Within r2SCAN, La4Ir2Au5 (P2/m) is found to have a unit cell volume (11 atoms) of 269.6 Å³.